{"formula": "intermetallic CaLaZn2", "sg": "Fm-3m", "xc": "DFT (r2SCAN)", "unit cell volume [Å³]": 406.9, "number of atoms in the cell": 16}
{"formula": "K2AsBr5", "sg": "C2", "xc": "rMS-RPBEl", "unit cell volume [Å³]": 773.1, "number of atoms in the cell": 16, "volume per atom [Å³]": 48.32}
{"formula": "MgCd4Zn3Te8", "sg": "P3m1", "xc": "PET-MAD-S 1.6 (machine-learned potential)", "unit cell volume [Å³]": 519.1, "number of formula units Z": 1}
{"formula": "intermetallic Ba2SrLa3Ca6", "sg": "I4mm", "xc": "DFT (r2SCAN)", "unit cell volume (Z = 2) [Å³]": 1105}
{"formula": "CaCu5-type Cu5Y", "xc": "MACE-MPA-0 (machine-learned potential)", "unit cell volume (6 atoms) [Å³]": 90.98}
{"formula": "tantalum niobium oxide (TaNbO5)", "sg": "Pmc2_1", "xc": "DFT (r2SCAN)", "unit cell volume (Z = 2) [Å³]": 241.6}
{"formula": "Rb3Ca2CuCl9", "sg": "C2/m", "xc": "r2SCAN+rVV10", "unit cell volume [Å³]": 822.6, "number of formula units Z": 2}
{"formula": "manganese sulfide (MnS)", "sg": "Fm-3m", "xc": "DFT (PBEsol)", "remark": "not the ground state", "unit cell volume (8 atoms) [Å³]": 122.2, "volume per atom [Å³]": 15.28}
{"formula": "iron vanadium selenide (FeV2Se4)", "sg": "I4_1md", "xc": "r2SCAN+rVV10", "unit cell volume (Z = 4) [Å³]": 581.3}
{"formula": "intermetallic WCu8", "sg": "I4/mmm", "xc": "EAM (force field)", "remark": "doubtful: it relaxed to a cell whose proportions differ from the given one's by over 8%", "unit cell volume (Z = 2) [Å³]": 236.1}
{"formula": "Ba8NiNb7O28", "sg": "Cm", "xc": "DFT (r2SCAN)", "unit cell volume (88 atoms) [Å³]": 1778, "volume per atom [Å³]": 20.20}
{"formula": "intermetallic SrAuBi", "sg": "P-6m2", "xc": "PET-OMat-S (machine-learned potential)", "unit cell volume [Å³]": 93.91, "number of formula units Z": 1, "volume per atom [Å³]": 31.30}
{"formula": "Hf2S2SeTe", "sg": "P3m1", "xc": "rev-vdW-DF2", "unit cell volume (6 atoms) [Å³]": 146.7}
{"formula": "ordered Cs0.5Li0.5H", "sg": "P4/nmm", "xc": "DFT (PBE)", "unit cell volume [Å³]": 151.5, "number of atoms in the cell": 8}
{"formula": "LiScSe2", "sg": "R3m", "xc": "PET-OMat-S+D3(BJ) (machine-learned potential)", "unit cell volume (hexagonal axes, Z = 3) [Å³]": 304.0}
{"formula": "intermetallic Ta5Mn4Fe", "sg": "P4/mmm", "xc": "DFT (PBEsol)", "unit cell volume [Å³]": 138.4, "number of atoms in the cell": 10}
{"formula": "calcium mercury titanium oxide (CaHgTi2O6)", "sg": "Pmn2_1", "xc": "DFT (r2SCAN)", "unit cell volume (20 atoms) [Å³]": 228.0}
{"formula": "intermetallic LaAuCu2", "sg": "Cmcm", "xc": "DFT (PBEsol)", "unit cell volume [Å³]": 300.1, "number of atoms in the cell": 16}
{"formula": "In4AsTe4I", "sg": "Pmm2", "xc": "DFT (PBE)", "unit cell volume [Å³]": 377.4, "number of atoms in the cell": 10}
{"formula": "intermetallic BaIr5Al5", "sg": "P4/nmm", "xc": "r2SCAN+rVV10", "unit cell volume [Å³]": 362.3, "number of formula units Z": 2}
{"formula": "CrNa3O3N", "sg": "Pmn2_1", "xc": "DFT (PBE)", "unit cell volume [Å³]": 246.2, "number of formula units Z": 2}
{"formula": "niobium ruthenium phosphide (NbRuP)", "sg": "F-43m", "xc": "DFT (PBEsol)", "unit cell volume [Å³]": 193.5, "number of formula units Z": 4}
{"formula": "Ca2AuBi", "sg": "Fm-3m", "xc": "MS2", "unit cell volume (Z = 4) [Å³]": 430.4}
{"formula": "Cu2CdHfTe4", "sg": "P-42m", "xc": "DFT (r2SCAN)", "unit cell volume (8 atoms) [Å³]": 241.2, "volume per atom [Å³]": 30.15}
{"formula": "intermetallic Mn3CoNi2", "sg": "P4/mmm", "xc": "PET-OMat-S (machine-learned potential)", "unit cell volume (Z = 1) [Å³]": 72.95}
{"formula": "intermetallic ZrIrAl", "sg": "P6_3/mcm", "xc": "hybrid DFT (HSE06)", "unit cell volume [Å³]": 596.9, "number of atoms in the cell": 36}
{"formula": "AuSc3N2", "sg": "P63/mmc", "xc": "DFT (r2SCAN)", "unit cell volume [Å³]": 171.1, "number of atoms in the cell": 12}
{"formula": "intermetallic Ta5W", "sg": "P2/m", "xc": "DFT (PBEsol)", "unit cell volume (Z = 1) [Å³]": 103.5}
{"formula": "Fe3Rh4Cd", "sg": "Im-3m", "xc": "DFT (r2SCAN)", "unit cell volume [Å³]": 227.0, "number of atoms in the cell": 16, "volume per atom [Å³]": 14.19}
{"formula": "lithium titanium oxide (Li8TiO6)", "sg": "P6_3cm", "xc": "rigid-ion Morse (force field)", "unit cell volume [Å³]": 293.1, "number of formula units Z": 2}
{"formula": "LiNiO2", "sg": "C2/m", "xc": "DFT (PBEsol)", "unit cell volume [Å³]": 66.15, "number of atoms in the cell": 8, "volume per atom [Å³]": 8.269}
{"formula": "Fe2PSe5", "sg": "Imma", "xc": "DFT (r2SCAN)", "remark": "doubtful: the cell isn't fully relaxed", "unit cell volume (32 atoms) [Å³]": 771.0, "volume per atom [Å³]": 24.09}